First-principles data

- LiMnCrO4 in Imma: r2SCAN+U formation energy relative to the convex hull 0.0 meV/atom, mass density 4.30 g/cm3